Simulation summary

Sr4MgNb3O12 [Im-3m] by r²SCAN → interband ε2 (3 eV) 0.05, interband ε2 (5 eV) 4.0
Cu2SiSe3 [Imm2] by r²SCAN → lowest optical phonon at the zone centre (negative if imaginary) 53.27 cm⁻¹, mean lattice thermal conductivity at 300 K 5.103 W/(m K), mean lattice thermal conductivity at 300 K with a single isotope of each element 5.166 W/(m K)
MgAg2SnSe4 [P-42m], -1.5% uniaxial strain along [001] by r²SCAN → energy relative to the unstrained cell 0.495 meV/atom, uniaxial stress, positive in tension -0.388 GPa
Bi5Fe2O12 [C2/m] by HSE → sizes of the largest moments within atomic spheres (Fe) 4.00 μB, sizes of the largest moments within atomic spheres (O) 0.20 μB, sizes of the largest moments within atomic spheres (Bi) 0.10 μB
Sn2Si9C [P3m1], Ga-for-Si substitution (Ga_{Si}) (site 6 of 9), 1 in 27 by r²SCAN → lattice constant a 3.841 Å, lattice constant c 19.30 Å, mean distance from the doped site to its 4 nearest neighbours 2.380 Å, change in volume per atom 0.293 %
BaNiSn3 [I4mm] by r²SCAN → plasma energy (a) 4.5 eV, plasma energy (c) 3.6 eV
Cr2Ta2O11 [R-3m] by r2SCAN+rVV10 → electron mass (in the ab plane) 1.0 m_e
Li2CaIrCl8 [P-1] by r2SCAN+rVV10 → volume 23.0 Å³/atom
AgNb2Se2S4 [C2/m] by r2SCAN+rVV10 → formation energy -0.76 eV/atom
a-S-Si-Ge (36 at.% Si and 14 at.% Ge, balance S) by r2SCAN+rVV10 (remark: a learned potential made the glass) → harmonic heat capacity (100 K) 0.299 J/(g K), harmonic heat capacity (150 K) 0.409 J/(g K), harmonic heat capacity (200 K) 0.487 J/(g K), harmonic heat capacity (250 K) 0.540 J/(g K), harmonic heat capacity (300 K) 0.576 J/(g K), harmonic heat capacity (400 K) 0.618 J/(g K)
SrMoNiP2 [I-4m2], neutral interstitial Ni (Ni_{i}), 25-atom cell by MS-B86bl → density of states within about 0.4 eV of the Fermi level 0.501 states/eV per atom
Ta2Co3Al [P63/mmc], (10-13) surface by r²SCAN → surface energy 2.70 J/m2
SrWO4(001)/Gd3NbO7(010) by r2SCAN+rVV10 → work of separation 0.85 J/m², shortest distance across 2.35 Å, interface dipole -0.44 eV
Ca2P2S6 [P21/c] by HSE → calculated band gap 4.22 eV
Ag2SnBiTe4 [P2/m], Si substituting for Bi, 1 in 4 by r²SCAN (remark: doubtful) → density of states within about 0.4 eV of the Fermi level 0.288 states/eV per atom
a-B2O3 deposited on InAlAs2 by r2SCAN with hybrid band edges (remark: a learned potential made the glass; this method failed its lab check) → electron barrier 4.237 eV, hole barrier 4.786 eV
Ag3PS3 [C2/c] by r²SCAN → nearest neighbours (P–S) 2.10 Å, nearest neighbours (Ag–P) 2.45 Å, nearest neighbours (Ag–S) 2.48 Å
Al2BiAs [I-42d] by r2SCAN+rVV10 → bulk modulus 60 GPa
Ta6W5Mn [Immm] by r²SCAN → elastic constant (C11) 330 GPa, elastic constant (C22) 301 GPa
ZrNiCuIn [F-43m] by r²SCAN → states at the Fermi level per eV per atom of its element (Zr 4d) 0.66, states at the Fermi level per eV per atom of its element (Ni 3d) 0.39, states at the Fermi level per eV per atom of its element (Cu 3d) 0.13, states at the Fermi level per eV per atom of its element (In 5s) 0.009, states at the Fermi level per eV per atom of its element (In 5p) 0.22
thorium oxytelluride [P4/nmm] by r²SCAN → hole mass (in the ab plane) 0.33 m_e, hole mass (along c) 1.2 m_e
BaCuSeF [P4/nmm], Br-for-Se substitution (Br_{Se}) by r2SCAN with HSE06 band edges → emission width at 300 K (hole capture at charge -1) 0.41 eV
Rb2MgCdBi2 [P-4m2] by r2SCAN+rVV10 → nearest neighbours (Cd–Bi) 3.02 Å, nearest neighbours (Mg–Bi) 3.02 Å, nearest neighbours (Rb–Bi) 3.71 Å
SrCu2GeS4 [P3221], neutral Sr interstitial, 24-atom cell by r²SCAN → largest shift of a host atom 2.111 Å